tetragonal Ga₂Te₅ (I4/m), fluorine replacing tellurium, Wyckoff position 8h (0.19, 0.33, 0)
functional: DD-RSH-CAM
remark: further charges may be stable
charge-state transition level (1-/1+) referenced to the VBM: 1.12 eV
charge-state transition level (1-/1+) under the CBM: 0.43 eV

orthorhombic NaYB₄H₁₆(100) slab (C222₁), terminated by half a plane of H, with 2 H (out of B₂H₂), 2 B (out of B₂H₂), 2 H, half a plane of H and 2 H beneath
functional: r²SCAN
calculated energy gap at the surface: 5.70 eV

orthorhombic Fe₅CrTa₆ (Cmmm)
functional: r²SCAN
DOS at EF with SOC: 0.59 per eV per atom
cohesive energy with SOC: 6.01 eV per atom

orthorhombic AlAu₃Cu₂ (Cmmm)
functional: r²SCAN
optical absorption per unit volume of a small spherical particle in water between 400 and 700 nm: 25 μm²/μm³
optical absorption per unit volume of a small spherical particle in water between 700 and 1350 nm: 1.2 μm²/μm³

triclinic Cr₂Cu₅O₁₀ (P1̄)
functional: r2SCAN+U
crystallographic density Dx: 4.80 g/cm³
decomposition energy ΔEd (compound minus competing phases): 71 meV per atom

a-Si₀.₇₂Y₀.₂₈O₁.₈₆
functional: a learned potential
dens.: 3.019 g/cm³
atomic density (N): 69.452 atoms/nm³
average cation coordination number: 4.641

orthorhombic OsHo₃O₇(011) slab (C222₁)
functional: r²SCAN
remark: 4f levels left out
surface ionisation energy: 5.0 eV

cubic AlAu₂Zr (Fm3̄m)
functional: EAM (force field)
compression modulus: 112 GPa

Pd(111)/β-gallia-type Al₂O₃(100)
functional: r2SCAN+rVV10
remark: this method failed a lab check: a work of adhesion's change between two substrates
work of interfacial separation per unit area: 0.800 J m⁻²
metal–substrate work of adhesion Wa (not exceeding 2σ_metal): 0.802 J m⁻²
θc: 125 °
measured: Pd on Al2O3 (α): work of adhesion = 1 J/m² ((0001) face, liquid metal, in He, sessile drop contact angle)

orthorhombic Pb₂OClF (Cmme), temperature: 300 K
functional: r²SCAN
cubic-to-harmonic force ratio in percent at classical thermal displacements: 20
Γ_4ph as a percentage of Γ_total for heat-carrying phonons: 14
Wigner coherence term as a percentage of total κL: 14

diamond-cubic Ge (Fd-3m)
functional: vdW-DF2
cell length a: 5.961 Å
measured: a = 5.657 Å (diamond)

monoclinic Sc₃La₂S₆ (C2/m)
functional: r2SCAN+rVV10
crystallographic density Dx: 4.10 g/cm³
decomposition energy ΔEd (compound minus competing phases): 46 meV per atom
atomisation energy per atom: 5.88 eV per atom
DOS at EF: 0.47 per eV per atom

tetragonal Ba₂Pd₄Ge₃Bi (P4̄m2)
functional: r²SCAN
bare intraband plasma frequency ħω_p: 3.96 eV
lowest of the three principal unscreened plasma energies: 2.47 eV
lowest bulk plasmon energy: 11.71 eV
−ε′/ε″ (633 nm): 0.72
solar energy absorption of an opaque layer: 39 %
visible transmittance T_vis at a film thickness of 10 nm: 43 %

monoclinic Ga₄MnO₈ (C2/m), temperature: 600 K
functional: r2SCAN+U
cubic-to-harmonic force ratio in percent at classical thermal displacements: 20
Γ_4ph as a percentage of Γ_total for heat-carrying phonons: 10
Wigner coherence term as a percentage of total κL: 7

tetragonal AlGaCoS₄ (P4₁22)
functional: r²SCAN
mean Bader charge on cobalt atoms: 1.02 e
mean Bader charge on gallium atoms: 1.31 e
mean Bader charge on aluminum atoms: 2.37 e
mean Bader charge on sulfur atoms: -1.18 e

GaN(0001)/RhO₂ interface
functional: r²SCAN
interfacial energy σ: -1.45 J m⁻²